DFT results

formula, space group, case, functional, remark, result
HfAlSe, P4/nmm, -, DFT-r2SCAN, -, ΔH_f -0.85 eV per atom
rhombohedral KCrSe₂, "R-3m, No. 166", -, DFT-r2SCAN, -, mean Cr spin magnetic moment including the spin polarization it induces 3 μ_B
tetragonal ordered Mg₀.₅Zn₀.₅Se, "P-4m2, No. 115", small electron polaron, r2SCAN+rVV10, no self-trapped carrier was found, stabilisation energy of the self-trapped state 0.00 eV
tetragonal Mg₃CuAu₄, "P4/mmm, No. 123", -, DFT-r2SCAN, -, unscreened Drude plasma energy 7.88 eV; lowest of the three principal unscreened plasma energies 7.42 eV; quasi-static Q_LSPR (−ε_1/ε_2) at 633 nm 2.1; solar absorptance at zero transmittance 16 %; T_lum (film thickness 10 nm) 29 %; bandwidth of hyperbolic dispersion 0.00 eV
trigonal CsLiZrBr₆, "P-31c, No. 163", -, r2SCAN+rVV10 shifted to the HSE06 gap, -, photon energy at which the direct absorption coefficient reaches 1 μm⁻¹ 4.11 eV; calculated absorption onset relative to the band gap 0.01 eV; photon energy at which the direct absorption coefficient reaches 10 μm⁻¹ 4.19 eV; optical absorption coefficient for vertical transitions at a wavelength of 589 nm 0.00 per μm; ideal PCE at 0.5 μm absorber thickness (direct transitions only) 0.0 %
NbMnSi, P4/nmm, -, DFT-r2SCAN, -, density of electronic states at ε_F 0.49 per eV per atom
orthorhombic RbPuRuO₆, "Imma, No. 74", -, r2SCAN+U, -, magnetic moment on the plutonium atom 2.18 μ_B
tetragonal NaAmO₂, "I4₁/amd, No. 141", -, DFT-r2SCAN, -, net spin moment 1.50 μB per atom
monoclinic PbSnS₂, "P2₁/m, No. 11", "temperature: 600, bands: hse06, carriers: holes, doping: 19", "AMSET without the carriers' screening of phonons (r2SCAN's bands fitted to HSE06's, with spin-orbit coupling)", -, Seebeck coefficient calculated with AMSET at 600 K and a hole concentration of 10¹⁹ cm⁻³ 342 uV/K
orthorhombic Hf₃Zn₂Al₃, "Cmcm, No. 63", -, DFT-r2SCAN, -, zz component of the Zn electric-field-gradient tensor in its principal axis system 3.38 ×10²¹ V/m²; EFG asymmetry parameter η at the Zn site 0.37; absolute value of the nuclear quadrupole coupling constant of zinc 9.96 MHz; highest ν_NQR(Zn) 2.92 MHz
rhombohedral Ca₂IrSi, "R3m, No. 160", -, PBEsol with spin–orbit coupling, -, resistivity ρ at 300 K 42.0 μΩ·cm
monoclinic Ca₂CoRu₃B₄, "C2, No. 5", -, DFT-r2SCAN, -, net spin moment 0.00 μB per atom
LuIrAl2, Cmcm, -, SG4, -, density of states within about 0.4 eV of the Fermi energy 0.529 states/eV per atom
tetragonal Eu₂MgSi₂O₇, "P-42₁m, No. 113", -, PBEsol+U, without LO-TO splitting, highest Γ-point phonon frequency 981 cm^-1
orthorhombic Bi₂Fe₄O₉ (010), "Pbam, No. 55", -, r2SCAN+U, -, surface formation energy 0.78 J/m²
monoclinic Pt₃Si (11-1), -, "outermost layer Pt, subsurface PtSi", DFT-r2SCAN, -, azimuthally averaged tensile surface stress 4.9 N/m